Computed values

Y2Ni2Sn (Immm) was studied in r2SCAN, where its total spin moment equals 0.00 μB/formula unit.